With PET-OMAD-S (machine-learned potential), we obtain for Sc3GaO in Pm-3m a lowest zone-center optical phonon frequency (negative if imaginary) of 150.2 cm^-1, a linear CTE α_avg (300 K) of 12.53 10⁻⁶/K, a Gruneisen gamma at 300 K of 1.759, a C_p(300 K) of 111.15 J/(mol K) and an absolute entropy at 298.15 K of 131.50 J/(mol K).
Calculations on MnAsTe in P21/c with r2SCAN meta-GGA yield an energy above hull (E_hull) of 102 meV/atom, an energy of cohesion of 3.09 eV atom⁻¹, a total density of states (TDOS) at E_F of 0.22 per eV per atom, an unrenormalised electronic heat capacity coefficient of 1.56 mJ/(mol K²), a calculated density of 5.98 g/cm3 and a ΔE_f with SOC of -0.299 eV atom⁻¹.
With r2SCAN+rVV10, we obtain for rhombohedral CdZnTe₂ in R3m a C_V at 50 K of 47.6 J/(mol K), a C_V at 100 K of 78.4 J/(mol K), a C_V at 200 K of 93.6 J/(mol K), a C_V at 298 K of 96.8 J/(mol K), a C_V at 600 K of 99.2 J/(mol K) and a C_V at 1000 K of 99.6 J/(mol K).
Calculations on monoclinic Ni₅CoSe₁₂ in C2/m with r2SCAN+rVV10 yield an energy above hull (E_hull) of 11 meV/atom, an energy of cohesion of 3.78 eV atom⁻¹, a total density of states (TDOS) at E_F of 0.29 per eV per atom, an unrenormalised electronic heat capacity coefficient of 12.2 mJ/(mol K²) and a calculated density of 6.43 g/cm3.